Simulation summary

ZnPr₂BaS₅ (I4/mcm, No. 140) | DFT-r2SCAN | mean energy of the filled sulfur 3p states measured from the valence band edge -2.08 eV
BiAg₂NaI₆ (R3, No. 146) | r2SCAN+rVV10 | mean energy of the filled iodine 5p states measured from the valence band edge -2.14 eV
CeSrRb₂Br₈ (P2/m, No. 10) | r2SCAN+rVV10 | mean energy of the filled bromine 4p states measured from the valence band edge -1.35 eV
K₃AsSe₄ (Pnma, No. 62) | r2SCAN+rVV10 | mean energy of the filled selenium 4p states measured from the valence band edge -1.42 eV
CrPSe₃S (C2/m, No. 12) | r2SCAN+rVV10 | mean energy of the filled sulfur 3p states measured from the valence band edge -3.70 eV
MnCeNa₂Cl₈ (P2/m, No. 10) | r2SCAN+U+rVV10 | mean energy of the filled chlorine 3p states measured from the valence band edge -2.26 eV
ZrCuTlTe₂Se (Cmcm, No. 63) | r2SCAN+rVV10 | mean energy of the filled selenium 4p states measured from the valence band edge -3.71 eV
ZrGeTe₃Se (Cmc2₁, No. 36) | r2SCAN+rVV10 | mean energy of the filled tellurium 5s states measured from the valence band edge -11.08 eV | number of electrons in occupied 5p states per Te atom 4.2 | mean energy of the filled tellurium 5p states measured from the valence band edge -2.76 eV | number of electrons in occupied 4p states per Se atom 4.3 | mean energy of the filled selenium 4p states measured from the valence band edge -3.51 eV